Calculated properties

r2SCAN meta-GGA run on AlHTe in Cmc21, orthorhombic finished: magnetic moment = 0.00 μB/formula unit
revTPSS run on TiV2TaO8 (titanium vanadium tantalum oxide) in Pm, monoclinic (remark: another spin order may be lower) finished: total magnetic moment per formula unit = 3.0 μB
r2SCAN meta-GGA run on RbPd4AuP2 in I4/mmm finished: total spin moment = 0.00 μB per formula unit
r2SCAN meta-GGA run on intermetallic MnFe6Ga3 in P21/m, monoclinic finished: net magnetisation per formula unit = 18.57 Bohr magnetons
r2SCAN meta-GGA run on intermetallic Rh4Ni5 in I4/mmm, tetragonal finished: total spin moment = 7.54 μB per formula unit
r2SCAN meta-GGA run on Ba2LaFeO6 in Fm-3m (remark: not the ground state) finished: net magnetic moment = 3.0 μB/formula unit
HISS run on Ni6Au3Zn2Cu in C2/m (remark: doubtful: the cell isn't fully relaxed; another spin order may be lower) finished: net magnetisation = 5.82 μB per formula unit
r2SCAN+rVV10 run on intermetallic Ag2Ni5 in I4/mmm, tetragonal (remark: another spin order may be lower) finished: magnetic moment per formula unit = 3.51 μB
rev-vdW-DF2 run on NbMoSe4 (niobium molybdenum selenide) in P-6m2, hexagonal finished: total spin moment = 0.00 μB per formula unit
r2SCAN meta-GGA run on CaCrOsP2 in I-4m2 finished: magnetic moment = 2.66 μB per formula unit
HSEsol run on K2BrCl in Fd-3m, cubic finished: magnetic moment per formula unit = 0.00 μB
r2SCAN+U run on CoTe2O5 in Pbcn, orthorhombic finished: magnetic moment = 0.00 μB/formula unit